DFT results

Within BLYP, InCuH$_2$O$_2$ (P-4m2) is found to have a cell volume of 71.42 Å³ and a number of formula units Z of 1.
rocksalt PbTe (Fm-3m) was studied in r2SCAN+rVV10, where its cell volume (8 atoms) equals 273.6 Å³.
Within DFT-PBEsol, Ru$_5$Pt (P-6m2) is found to have a cell volume of 81.58 Å³, a number of formula units Z of 1 and a volume per atom of 13.60 Å³.
Within MS0, CsMg4As3 (P4/mmm) is found to have a cell volume of 218.5 Å³ and a number of atoms in the cell of 8.